DFT results

(211) Ti6AuZn surface (No. 200)
functional: r²SCAN
adsorption energy of H by r2SCAN: -1.20 eV
adsorption energy of O by r2SCAN: -3.77 eV
adsorption energy of H less that of O by r2SCAN: 2.57 eV

NaCaPt6Au2B2 (P6/mmm), (0001) surface, slab: large
functional: r²SCAN
adsorption energy of H by r2SCAN: -0.49 eV
adsorption energy of S by r2SCAN: -1.36 eV
adsorption energy of H less that of S by r2SCAN: 0.86 eV

Ti2Pt3 (No. 63)
functional: r²SCAN
adsorption energy of H by r2SCAN: -0.53 eV
adsorption energy of S by r2SCAN: -2.574 eV
adsorption energy of H less that of S by r2SCAN: 2.04 eV